First-principles data

At the r2SCAN+rVV10 level, L12 MnNi3 (Pm-3m) shows a magnetic moment of 1.39 μ_B/atom. In the lab, it shows a saturation moment per atom of 1.02 μB (Cu3Au type (L1_2)).